Calculated properties

With r2SCAN meta-GGA, we obtain for TlCu3Se3 [R-3] a computed bandgap of 0.00 eV.